Y3Au2In3 in No. 189 / r2SCAN / energy above hull 17 meV/atom / cohesive energy 4.09 eV/atom / states at Fermi level 0.44 per eV per atom / unenhanced Sommerfeld coefficient 8.32 mJ/(mol K²) / density 8.60 g/cm³ / formation energy with spin-orbit coupling -0.813 eV/atom
CaSeO3 in No. 14 / r2SCAN / vibrational entropy (50 K) 7.5 J/(mol K) / vibrational entropy (100 K) 29.0 J/(mol K) / vibrational entropy (200 K) 73.5 J/(mol K) / vibrational entropy (298 K) 109.0 J/(mol K) / vibrational entropy (600 K) 184.0 J/(mol K) / vibrational entropy (1000 K) 244.5 J/(mol K)
CaFeCoAs2 in No. 119 / r2SCAN / energy above hull 98 meV/atom / cohesive energy 4.00 eV/atom / states at Fermi level 0.49 per eV per atom / unenhanced Sommerfeld coefficient 5.70 mJ/(mol K²) / density 5.74 g/cm³
Eu2TaN3 in No. 36 / r2SCAN / energy above hull 0.0 meV/atom / cohesive energy 5.88 eV/atom / states at Fermi level 0.07 per eV per atom / unenhanced Sommerfeld coefficient 1.02 mJ/(mol K²) / density 8.22 g/cm³ / formation energy with spin-orbit coupling -1.432 eV/atom
WRh4Zn3 in No. 123 / r2SCAN / energy above hull 14 meV/atom / cohesive energy 4.68 eV/atom / states at Fermi level 0.28 per eV per atom / unenhanced Sommerfeld coefficient 5.28 mJ/(mol K²) / density 11.98 g/cm³ / formation energy with spin-orbit coupling -0.410 eV/atom
Y2CuSn2 in No. 12 / r2SCAN / energy above hull 58 meV/atom / cohesive energy 4.42 eV/atom / states at Fermi level 0.42 per eV per atom / unenhanced Sommerfeld coefficient 4.95 mJ/(mol K²) / density 6.68 g/cm³ / formation energy with spin-orbit coupling -0.693 eV/atom
NiAg3Au12 in No. 123 / r2SCAN / energy above hull 29 meV/atom / cohesive energy 3.41 eV/atom / states at Fermi level 0.32 per eV per atom / unenhanced Sommerfeld coefficient 12.0 mJ/(mol K²) / density 16.73 g/cm³ / formation energy with spin-orbit coupling -0.020 eV/atom
PdTeSe in P3m1 / r2SCAN+rVV10 / energy above hull 0.0 meV/atom / cohesive energy 3.56 eV/atom / states at Fermi level 0.43 per eV per atom / unenhanced Sommerfeld coefficient 3.06 mJ/(mol K²) / density 7.88 g/cm³ / formation energy with spin-orbit coupling -0.337 eV/atom
Th2Se3 in Pnma / r2SCAN+rVV10 / energy above hull 0.0 meV/atom / cohesive energy 6.14 eV/atom / states at Fermi level 0.46 per eV per atom / unenhanced Sommerfeld coefficient 5.45 mJ/(mol K²) / density 8.91 g/cm³ / formation energy with spin-orbit coupling -1.969 eV/atom; vs observed: formation enthalpy = -936 kJ/mol, or -1.94 eV/atom (298 K, static bomb calorimetry)
MgZnHfO4 in No. 74 / r2SCAN / isochoric heat capacity (50 K) 18.9 J/(mol K) / isochoric heat capacity (100 K) 50.4 J/(mol K) / isochoric heat capacity (200 K) 105.0 J/(mol K) / isochoric heat capacity (298 K) 134.4 J/(mol K) / isochoric heat capacity (600 K) 162.4 J/(mol K) / isochoric heat capacity (1000 K) 170.1 J/(mol K)
CeNpSe2S in No. 63 / r2SCAN+rVV10 / energy above hull 14 meV/atom / cohesive energy 5.66 eV/atom / states at Fermi level 0.05 per eV per atom / unenhanced Sommerfeld coefficient 0.65 mJ/(mol K²) / density 7.02 g/cm³ / formation energy with spin-orbit coupling -2.078 eV/atom
ScZrRhAu in P4mm / r2SCAN / energy above hull 82 meV/atom / cohesive energy 5.43 eV/atom / states at Fermi level 0.83 per eV per atom / unenhanced Sommerfeld coefficient 7.88 mJ/(mol K²) / density 9.89 g/cm³ / formation energy with spin-orbit coupling -0.798 eV/atom